[MACE-MPA-0 (machine-learned potential)] wurtzite InP (No. 186): unit cell volume = 106.7 Å³, number of atoms in the cell = 4
[DFT-LDA] Al4GeSb2Se (No. 121): unit cell volume = 411.8 Å³, number of formula units Z = 2, volume per atom = 25.74 Å³
[HSEsol] Th3Sb4 (I-43d): unit cell volume = 813.7 Å³, number of atoms in the cell = 28, volume per atom = 29.06 Å³
[PET-OMat-S (machine-learned potential)] Cd3Se2S (No. 22): unit cell volume = 686.4 Å³, number of formula units Z = 4
[DFT (PBEsol)] Zr2Au3 (No. 129): unit cell volume = 187.1 Å³, number of atoms in the cell = 10
[PET-OMat-S (machine-learned potential)] HfTiGe2 (No. 38): unit cell volume = 140.5 Å³, number of formula units Z = 2, volume per atom = 17.56 Å³
[r2SCAN meta-GGA] Na2TlBr3 (Immm): unit cell volume (12 atoms) = 363.4 Å³, volume per atom = 30.28 Å³
[DFT (PBEsol)] Ta3Cr5 (No. 65): unit cell volume (16 atoms) = 217.6 Å³, volume per atom = 13.60 Å³